{"compound": "RhAsTe", "space_group": "P2_13, No. 198", "method": "r²SCAN shifted to the HSE06 gap", "long-wavelength limit of the optical refractive index n∞": 4.46, "optical dielectric constant": 19.9, "n(589 nm)": 5.86, "direct absorption onset at α = 1 μm⁻¹ [eV]": 1.38, "calculated absorption onset relative to the band gap [eV]": 0.36, "direct absorption onset at α = 10 μm⁻¹ [eV]": 1.60}
{"compound": "C8H4N2", "space_group": "P2_1/c, No. 14", "method": "r²SCAN+rVV10 shifted to the HSE06 gap", "long-wavelength limit of the optical refractive index n∞": 1.86, "optical dielectric constant": 3.48, "n(589 nm)": 1.94, "birefringence in the long-wavelength limit": 0.476, "Δn(589 nm)": 0.549, "Abbe number": 15}
{"compound": "C9H8F7NSi", "space_group": "P-1, No. 2", "method": "r²SCAN+rVV10 shifted to the HSE06 gap", "long-wavelength limit of the optical refractive index n∞": 1.61, "optical dielectric constant": 2.60, "n(589 nm)": 1.64, "birefringence in the long-wavelength limit": 0.213, "Δn(589 nm)": 0.238, "Abbe number": 32}
{"compound": "K2SrZrSe4", "space_group": "P2/m, No. 10", "method": "r²SCAN+rVV10 shifted to the HSE06 gap", "long-wavelength limit of the optical refractive index n∞": 2.41, "optical dielectric constant": 5.81, "n(589 nm)": 2.69, "birefringence in the long-wavelength limit": 0.226, "Δn(589 nm)": 0.372, "direct absorption onset at α = 1 μm⁻¹ [eV]": 1.82}
{"compound": "ordered Ba0.5Sr0.5S", "space_group": "R-3m, No. 166", "method": "r²SCAN+rVV10 shifted to the HSE06 gap", "long-wavelength limit of the optical refractive index n∞": 2.09, "optical dielectric constant": 4.38, "n(589 nm)": 2.18, "birefringence in the long-wavelength limit": 0.004, "Δn(589 nm)": 0.006, "Abbe number": 16}
{"compound": "Tl5Se2I", "space_group": "I4/mcm, No. 140", "method": "r²SCAN+rVV10 shifted to the HSE06 gap", "long-wavelength limit of the optical refractive index n∞": 3.36, "optical dielectric constant": 11.3, "n(589 nm)": 4.27, "birefringence in the long-wavelength limit": 0.066, "Δn(589 nm)": 0.607, "direct absorption onset at α = 1 μm⁻¹ [eV]": 1.18}
{"compound": "TlCuTcF6", "space_group": "P312, No. 149", "method": "r²SCAN shifted to the HSE06 gap", "long-wavelength limit of the optical refractive index n∞": 1.81, "optical dielectric constant": 3.27, "birefringence in the long-wavelength limit": 0.241, "Δn(589 nm)": 0.520, "direct absorption onset at α = 1 μm⁻¹ [eV]": 1.85, "calculated absorption onset relative to the band gap [eV]": 0.00}
{"compound": "Bi2Sn2Se5", "space_group": "P-3m1, No. 164", "method": "r²SCAN+rVV10 shifted to the HSE06 gap", "long-wavelength limit of the optical refractive index n∞": 4.79, "optical dielectric constant": 22.9, "n(589 nm)": 5.58, "birefringence in the long-wavelength limit": 0.176, "Δn(589 nm)": 0.842, "direct absorption onset at α = 1 μm⁻¹ [eV]": 0.81}